Computed values

Nb₃Li₂Si₄ [#38]
functional: GGA-PBEsol
unit-cell volume (Z = 2): 254.0 Å³

Ca₄Mn₃O₁₅B₃C [#173]
functional: r²SCAN+U
unit cell volume: 575.1 Å³
number of formula units Z: 2

NbTaCN [#156]
functional: GGA-PBEsol
unit cell volume (Z = 1): 53.32 Å³
volume per atom: 13.33 Å³

ZrSiO4 [F-43m]
functional: rigid-ion Morse (force field)
volume of the conventional unit cell (Z = 4): 585.0 Å³
volume per atom: 24.38 Å³

TiNb3C2 [P3m1]
functional: HISS
volume of the conventional unit cell: 81.23 Å³
number of formula units Z: 1

Al₃TiN₄ [#221]
functional: SevenNet-l3i5 (machine-learned potential)
cell volume V (8 atoms): 71.03 Å³

In [R-3m]
functional: r²SCAN
volume of the unit cell (hexagonal axes, 9 atoms): 236.8 Å³

Ga₅In₂N₇ [#160]
functional: GGA-PBEsol
unit cell volume (hexagonal axes): 525.3 Å³
number of atoms in the cell: 42

In₄GeP₂S [#121]
functional: PET-MAD-S 1.6 (machine-learned potential)
cell volume V: 426.5 Å³
number of formula units Z: 2

IrGe₄ [#152]
functional: r²SCAN
unit cell volume (Z = 3): 262.7 Å³
volume per atom: 17.51 Å³

SnSiP [#164]
functional: optB86b-vdW
cell volume (6 atoms): 138.2 Å³
volume per atom: 23.04 Å³

Ba₂OSe [#59]
functional: r²SCAN+rVV10
conventional cell volume: 233.4 Å³
number of atoms in the cell: 8

ZrAl₄CN₄ [#160]
functional: r²SCAN
unit-cell volume (hexagonal axes): 335.4 Å³
number of atoms in the cell: 30
volume per atom: 11.18 Å³

In₅RuLa [#123]
functional: WC
unit cell volume: 165.1 Å³
number of atoms in the cell: 7
volume per atom: 23.58 Å³

TiNi₂BiO₆ [#148]
functional: r²SCAN+U+rVV10
cell volume (hexagonal axes, Z = 12): 1334 Å³
volume per atom: 11.12 Å³

InSbAlAs₃ [#44]
functional: r²SCAN
unit cell volume: 340.3 Å³
number of atoms in the cell: 12
volume per atom: 28.36 Å³